{"formula": "NiCo2Rh", "sg": "Pmm2", "case": "+1.5% (001) biaxial strain", "xc": "PBEsol", "longest distance from Co to its first shell of neighbours [Å]": 2.593, "strain normal to the (001) plane [%]": -1.134}
{"formula": "YCoIr4", "sg": "Cmmm", "case": "at 2.5 GPa", "xc": "r2SCAN", "longest distance from Co to its first shell of neighbours [Å]": 2.544, "change in volume [%]": -1.041}